First-principles data

Fe54Co20B9P17 metallic glass by r2SCAN meta-GGA (remark: a learned potential made the glass; this method failed its lab check) → phonon thermal conductivity at 300 K 0.83 W m⁻¹ K⁻¹
Co79Zr13Si8 metallic glass by r2SCAN meta-GGA (remark: a learned potential made the glass; this method failed its lab check) → phonon thermal conductivity at 300 K 0.82 W m⁻¹ K⁻¹